Simulation summary

Formula  Symmetry  Functional  Result
cubic LiEu4B3N6  Im-3m, No. 229  r2SCAN  field gradient's asymmetry (B) 0.00; quadrupole coupling size (B) 3.33 MHz; highest NQR line (B) 1.67 MHz; field gradient Vzz (N) -0.65 ×10²¹ V/m²; field gradient's asymmetry (N) 0.00; quadrupole coupling size (N) 0.323 MHz
cubic Cu3ZnNi4O12  Im-3, No. 204  r2SCAN+U  field gradient's asymmetry (Ni) 0.00; quadrupole coupling size (Ni) 6.65 MHz; highest NQR line (Ni) 3.33 MHz; field gradient Vzz (O) -14.3 ×10²¹ V/m²; field gradient's asymmetry (O) 0.18; quadrupole coupling size (O) 8.86 MHz